Calculated properties

When Ta2Sr3O8 [C2/c, No. 15] is calculated with r²SCAN, the rms displacement along one axis at 0 K (Sr) is 0.039 Å, the rms displacement along one axis at 0 K (Ta) is 0.028 Å and the rms displacement along one axis at 0 K (O) is 0.056 Å.

When ULa3O6Cl3 [P6_3/m, No. 176] is calculated with r2SCAN shifted to the HSE06 gap, the refractive index at 589 nm (across c) is 2.13 and the refractive index at 589 nm (along c) is 2.18.

We ran vdW-DF3-opt2 on Zn3Pb2Se3Te2 [R3m, No. 160] (remark: doubtful: it includes the strain energy of another functional's geometry) and found that its formation energy is -0.37 eV/atom.

We ran r²SCAN on Pd4ScSr2Ge3 [P-4m2, No. 115] and found that its volume is 20.3 Å³/atom.

We ran r2SCAN+D3(BJ) on Zn4SSeTe2 [P3m1, No. 156] and found that its hole mass (harmonic mean over directions) is 0.299 m_e.

We ran r2SCAN with HSE06 band edges on O-site S in xenotime erbium orthophosphate (under the most favorable growth conditions for the defect) (remark: further charges may be stable) and found that its formation energy with Fermi level at valence band top (charge +1) is 0.49 eV, its formation energy with Fermi level at valence band top (charge 0) is 2.06 eV and its formation energy with Fermi level at valence band top (charge -1) is 9.17 eV.

When WCaF5 [P2_1/c, No. 14] is calculated with r2SCAN+U, the field gradient Vzz (Ca) is -3.02 ×10²¹ V/m², the field gradient's asymmetry (Ca) is 0.63, the quadrupole coupling size (Ca) is 2.98 MHz, the highest NQR line (Ca) is 0.612 MHz, the field gradient Vzz (W) is 19.8 ×10²¹ V/m² and the field gradient's asymmetry (W) is 0.22.

We ran r²SCAN on a two-dimensional structure of W3Ta2S8Se2 [Cm, No. 8] (2-layer stack) (remark: doubtful) and found that its work function is 5.58 eV.